First-principles data

C6H12N2O4Pd in P-1
functional: r2SCAN with spin–orbit coupling
valence-band spin-splitting energy: 0.00 meV
valence-band linear Rashba/Dresselhaus spin-splitting coefficient: 0.00 eV Å
spin-splitting energy ΔE (CB): 0.00 meV
spin-splitting parameter α of the conduction band: 0.00 eV Å